DFT results

r2SCAN+rVV10 run on C6H12N2O5 [No. 15] finished: cell volume V (Z = 4) = 811.0 Å³
PBEsol run on TaW [Cmmm] finished: cell volume V (4 atoms) = 65.99 Å³, volume per atom = 16.50 Å³
r2SCAN+rVV10 run on Ba2CaBeO4 [No. 14] finished: cell volume V (Z = 4) = 499.8 Å³
r2SCAN run on LaAuGe2 [R-3m] finished: cell volume V (hexagonal axes, Z = 3) = 263.8 Å³, volume per atom = 21.98 Å³
PET-OMAD-S (machine-learned potential) run on PbZnSe2 [No. 122] finished: cell volume V (Z = 4) = 423.7 Å³
PBEsol run on Fe2Pd3Ni [C2/m] finished: cell volume V (Z = 2) = 156.5 Å³, volume per atom = 13.04 Å³
MACE-MPA-0 (machine-learned potential) run on MoCu5 [No. 167] finished: cell volume V (hexagonal axes) = 456.2 Å³, number of formula units Z = 6
HSE06 run on AlSiSb [No. 156] finished: cell volume V = 156.7 Å³, number of atoms in the cell = 6, volume per atom = 26.11 Å³
PET-OMat-S (machine-learned potential) run on Y3Ti5CdSi6 [P31m] finished: cell volume V (Z = 1) = 317.6 Å³, volume per atom = 21.17 Å³
MACE-MPA-0 (machine-learned potential) run on monoclinic Rb2MoO4 finished: cell volume V (28 atoms) = 607.1 Å³
SOGGA run on GaSb finished: cell volume V = 225.3 Å³, number of atoms in the cell = 8, volume per atom = 28.16 Å³
r2SCAN run on Mg2Cu3Al8Ge2 [No. 139] finished: cell volume V = 503.1 Å³, number of atoms in the cell = 30
r2SCANh run on α-Ti3SiC2 finished: cell volume V (12 atoms) = 142.8 Å³
PBEsol run on InY2Al4N7 [R3m] finished: cell volume V (hexagonal axes) = 550.8 Å³, number of atoms in the cell = 42
HSE06 run on AgIn2BiI6 [No. 146] finished: cell volume V (hexagonal axes) = 1273 Å³, number of formula units Z = 3
r2SCAN run on Ru2CoPtAl4 [No. 123] finished: cell volume V = 104.3 Å³, number of formula units Z = 1
r2SCAN run on KCdAs [No. 187] finished: cell volume V = 91.32 Å³, number of formula units Z = 1
rVV10 run on Mn3FePt4 [No. 123] (remark: not the ground state) finished: cell volume V (Z = 1) = 120.7 Å³
PBE run on hexagonal Pt2Si finished: cell volume V = 133.8 Å³, number of formula units Z = 3
r2SCAN run on Ca2Ni6BP [No. 166] finished: cell volume V (hexagonal axes) = 409.5 Å³, number of formula units Z = 3
PBE run on Na3NbSe4 [No. 114] finished: cell volume V (16 atoms) = 428.6 Å³
LDA run on Ta2NbN3 [No. 155] finished: cell volume V (hexagonal axes, Z = 3) = 188.1 Å³, volume per atom = 10.45 Å³
LDA run on SrPdBr6 [No. 148] finished: cell volume V (hexagonal axes) = 662.9 Å³, number of formula units Z = 3
r2SCAN run on TaW2Ge [No. 129] finished: cell volume V = 128.3 Å³, number of atoms in the cell = 8